Simulation summary

Q: What does HSE06 give for Zr4Ti2NbBi [Amm2]?
A: The volume of the conventional unit cell (16 atoms) is 338.0 Å³.

Q: What does r²SCAN give for Hf3Co7Ni2 [R-3m]?
A: The unit cell volume (hexagonal axes, 36 atoms) is 470.2 Å³.

Q: What does BEEF-vdW give for Mo2InC [R3m]?
A: The volume of the conventional unit cell (hexagonal axes, 12 atoms) is 178.3 Å³ and the volume per atom is 14.86 Å³.

Task: estimate the PET-OMat-S (machine-learned potential) result for V2Fe [I4/mmm].
Answer: conventional cell volume (6 atoms) 73.88 Å³

Task: estimate the r²SCAN result for Li3Pd2 [R-3m].
Answer: conventional cell volume (hexagonal axes) 204.1 Å³ and number of atoms in the cell 15

Task: estimate the PBEsol result for Rb2CaMgSb2 [Ima2].
Answer: volume of the conventional unit cell (Z = 8) 1750 Å³ and volume per atom 36.46 Å³

Q: What does PBE give for Mg2CaSn2S5 [I4/mmm]?
A: The unit cell volume (Z = 2) is 443.2 Å³.

Q: What does r²SCAN give for Pb2F2ClBr [P4mm]?
A: The unit cell volume is 129.0 Å³, the number of atoms in the cell is 6 and the volume per atom is 21.51 Å³.

Q: What does r²SCAN give for AuSnAs [C2]?
A: The unit cell volume (12 atoms) is 302.2 Å³.

Q: What does r2SCAN+rVV10 give for B2CN2 [P3m1]?
A: The unit cell volume is 87.50 Å³ and the number of atoms in the cell is 10.

Q: What does PBEsol give for GaPOS3 [P1]?
A: The volume of the unit cell is 123.2 Å³, the number of formula units Z is 1 and the volume per atom is 20.54 Å³.

Q: What does LDA give for Zn2SnTe3 [P-3m1]?
A: The unit-cell volume (6 atoms) is 144.8 Å³.

Task: estimate the PBEsol result for Zn2Gd [Fd-3m] (remark: not the ground state).
Answer: unit cell volume (Z = 8) 444.8 Å³

Q: What does PBEsol give for MnAu [Pm-3m] (remark: not the ground state)?
A: The volume of the unit cell (2 atoms) is 31.78 Å³.

Q: What does vdW-DF3-opt2 give for magnesium molybdate (MgMoO4) [I41/a]?
A: The volume of the conventional unit cell is 262.6 Å³ and the number of formula units Z is 4.

Q: What does PBE+rVV10L give for titanium orthosilicate (TiSiO4) [F-43m]?
A: The volume of the unit cell (Z = 4) is 500.9 Å³ and the volume per atom is 20.87 Å³.